Simulation summary

Task: estimate the PET-OMAD-S (machine-learned potential) result for the neutral Pd vacancy in tetragonal CuPd2Mg (space group No. 123) (32-atom cell, μi = μi(pure element)) (remark: doubtful: it relaxed to a cell whose proportions differ from the given one's by over 8%).
Answer: formation enthalpy 1.51 eV

Q: What does r2SCAN+rVV10 give for the neutral Te vacancy in rhombohedral GaCdSbTe (space group No. 160) (Te-rich chemical potentials)?
A: The formation enthalpy is 2.17 eV.

Q: What does r2SCAN+U give for a neutral O vacancy in Mg7NiO8 (space group P4/mmm) (O-rich)?
A: The formation enthalpy is 6.05 eV.

Q: What does SOGGA11 give for the neutral Mn vacancy in cubic MnCrNb2 (space group No. 225) (32-atom cell, μi = μi(pure element)) (remark: doubtful: it includes the strain energy of another functional's geometry)?
A: The formation enthalpy is 1.96 eV.

Q: What does DFT-r2SCAN give for the neutral Cu vacancy (10-fold site) in orthorhombic Cu2Te (cuprous telluride) (space group No. 63) (36-site supercell, μ_Te at the Te-rich limit) (remark: doubtful: it includes the strain energy of another functional's geometry)?
A: The formation enthalpy is 0.29 eV.

Q: What does DFT-r2SCAN give for the neutral vanadium vacancy in monoclinic V2Zn4O9 (space group No. 4) (2a site (0.47, 0.68, 0.97), V-rich conditions)?
A: The formation enthalpy is 11.81 eV.

Q: What does DFT-HSE06 give for a neutral Zn-on-Cd antisite defect in orthorhombic ordered Mg0.25Cd0.25Zn0.5Se (space group No. 25) (32-atom cell, μi = μi(pure element))?
A: The formation enthalpy is -0.19 eV.

Task: estimate the DFT-r2SCAN result for the neutral Ti vacancy in cubic V3TiN4 (space group No. 221) (Ti-rich chemical potentials).
Answer: formation enthalpy 3.87 eV

Task: estimate the DFT-r2SCAN result for the neutral Mo vacancy in AuCd-type PtMo (Mo-rich chemical potentials).
Answer: formation enthalpy 1.75 eV

Task: estimate the DFT-PBEsol result for the neutral Y vacancy in rhombohedral Au3Y2Ca2 (space group No. 166) (28-atom cell, μi = μi(pure element)).
Answer: formation enthalpy 1.87 eV

Q: What does DFT-r2SCAN give for the neutral O vacancy in monoclinic OsCs2O2F4 (space group No. 12) (36-atom cell, μi = μi(pure element))?
A: The formation enthalpy is 3.32 eV.

Task: estimate the SevenNet-l3i5 (machine-learned potential) result for the neutral Ni vacancy (site 5 of 5) in tetragonal SnNi14Mn (space group No. 123) (32-atom cell, μi = μi(pure element)).
Answer: formation enthalpy 1.16 eV